First-principles data

With r2SCAN, we obtain for La<sub>2</sub>IrPtZn<sub>4</sub> [#38] an interband ε2 (0.5 eV) of 53, an interband ε2 (0.75 eV) of 36, an interband ε2 (1 eV) of 28, an interband ε2 (1.25 eV) of 24, an interband ε2 (1.5 eV) of 20 and an interband ε2 (2 eV) of 18.
With r2SCAN, we obtain for ScPtSi [#187] an interband ε2 (0.5 eV) of 27, an interband ε2 (0.75 eV) of 17, an interband ε2 (1 eV) of 17, an interband ε2 (1.25 eV) of 18, an interband ε2 (1.5 eV) of 17 and an interband ε2 (2 eV) of 11.
With r2SCAN, we obtain for V<sub>4</sub>W<sub>4</sub>Mo<sub>5</sub> [#12] an interband ε2 (3 eV) of 21 and an interband ε2 (5 eV) of 20.
Calculations on SrAu<sub>3</sub>Sn<sub>3</sub> [#59] with r2SCAN yield an interband ε2 (3 eV) of 12 and an interband ε2 (5 eV) of 4.6.